Cu2RuTe3 (space group Cm, monoclinic) | r²SCAN+rVV10 | volume of the unit cell: 2953 Å³ | number of formula units Z: 24
BaMgBiH (space group P3m1, trigonal) | r²SCAN+rVV10 | unit cell volume: 105.4 Å³ | number of formula units Z: 1 | volume per atom: 26.36 Å³
K2PbSnIBr5 (space group Pmmm, orthorhombic) | DFT-PBEsol | cell volume (Z = 1): 402.6 Å³ | volume per atom: 40.26 Å³
Fe2PdP (space group Cmcm, orthorhombic) | DFT-r2SCAN | volume of the conventional unit cell (16 atoms): 203.2 Å³
Sn2Ge9Si (space group P3m1, trigonal) | SevenNet-0 (machine-learned potential) | unit-cell volume (Z = 1): 304.9 Å³
GaRuO4 (space group P21/c, monoclinic) | r²SCAN+rVV10 | cell volume V: 123.0 Å³ | number of formula units Z: 2
Ta3TiC2Ge2 (space group P3m1, trigonal) | DFT-r2SCAN | cell volume V (8 atoms): 111.5 Å³
Na2HgGeTe4 (space group I-42m, tetragonal) | DFT-r2SCAN | conventional cell volume: 487.2 Å³ | number of formula units Z: 2 | volume per atom: 30.45 Å³
1T-PtS2 | r²SCAN+rVV10 | volume of the conventional unit cell (3 atoms): 56.01 Å³
RhCuAl2 (space group P63mc, hexagonal) | DFT-HSE06 | unit-cell volume: 114.9 Å³ | number of atoms in the cell: 8
MgVB4 (space group Immm, orthorhombic) | DFT-r2SCAN | volume of the conventional unit cell (12 atoms): 103.3 Å³ | volume per atom: 8.610 Å³
CsCl-type TiCo | r²SCAN+rVV10 | volume of the unit cell (Z = 1): 26.44 Å³ | volume per atom: 13.22 Å³
CuNiRhS4 (space group Imma, orthorhombic) | DFT-r2SCAN | cell volume V: 453.6 Å³ | number of formula units Z: 4 | volume per atom: 16.20 Å³
In6SbAs4P (space group Cm, monoclinic) | MACE-MPA-0+D3(BJ) (machine-learned potential) | unit cell volume: 697.0 Å³ | number of formula units Z: 2
TaNbMoP3 (space group Amm2, orthorhombic) | DFT-PBEsol | conventional cell volume: 361.1 Å³ | number of atoms in the cell: 24
Mo3RhN (space group Pm-3m, cubic) | DFT-r2SCAN | unit cell volume: 67.15 Å³ | number of atoms in the cell: 5